We ran SevenNet-0 (machine-learned potential) on BiSSe₃Tl₂Y (space group Pm, monoclinic) and found that its enthalpy of formation is -0.94 eV/atom.